Simulation summary

formula, space group, method, net spin moment [μB per atom]
rubidium ferrite (RbFeO2), P6322, r²SCAN+U, 0.00
CoTe2, Pa-3, r2SCAN, 0.32
Na3CeSc2S6, C2/m, r2SCAN, 0.08
La2Co17, R-3m, PBEsol, 1.30
CoNi3Pd, P21/m, r2SCAN, 0.89
KAl7Si2F30, P-3, r2SCAN, 0.00
Sc6NiSi2, P-62m, r2SCAN, 0.35
Ca3Fe2TiO8, P21, r²SCAN+U, 0.00